- Co₂Cu₃Pt₃ (No. 6): DFT-PBEsol mean bond length between the Pt site and its 12 nearest neighbours 2.638 Å